{"compound": "Ba4PdIn", "space_group": "C2/c", "method": "r2SCAN", "minimum barium–palladium bond distance d_min [angstrom]": 3.36, "minimum barium–indium bond distance d_min [angstrom]": 3.60}
{"compound": "SnZn₅Ir₆", "space_group": "Immm, no. 71", "method": "r2SCAN", "minimum iridium–zinc bond distance d_min [angstrom]": 2.59, "minimum iridium–tin bond distance d_min [angstrom]": 2.67}
{"compound": "GaTi₆Sb", "space_group": "Pm3̄, no. 200", "method": "r2SCAN", "Ti–Ti nearest-neighbor distance [angstrom]": 2.52, "minimum titanium–gallium bond distance d_min [angstrom]": 2.86, "minimum titanium–antimony bond distance d_min [angstrom]": 2.89}
{"compound": "RhCaSrBa₂", "space_group": "P4/mmm, no. 123", "method": "r2SCAN", "minimum calcium–rhodium bond distance d_min [angstrom]": 2.92, "minimum barium–rhodium bond distance d_min [angstrom]": 3.06, "minimum barium–strontium bond distance d_min [angstrom]": 4.23}
{"compound": "Ca2Au5Si", "space_group": "I4mm", "method": "r2SCAN", "minimum gold–silicon bond distance d_min [angstrom]": 2.32, "minimum calcium–gold bond distance d_min [angstrom]": 3.18}
{"compound": "MoZr₂B₆", "space_group": "P6/mmm, no. 191", "method": "r2SCAN", "B–B nearest-neighbor distance [angstrom]": 1.77, "minimum molybdenum–boron bond distance d_min [angstrom]": 2.49, "minimum zirconium–boron bond distance d_min [angstrom]": 2.51}
{"compound": "Ba₈As₅Br", "space_group": "I4̄, no. 82", "method": "r2SCAN+rVV10", "minimum barium–arsenic bond distance d_min [angstrom]": 3.22, "minimum barium–bromine bond distance d_min [angstrom]": 3.43}
{"compound": "AlPdY₄", "space_group": "F4̄3m, no. 216", "method": "r2SCAN", "minimum yttrium–palladium bond distance d_min [angstrom]": 2.86, "Al–Al nearest-neighbor distance [angstrom]": 3.01, "minimum yttrium–aluminum bond distance d_min [angstrom]": 3.29}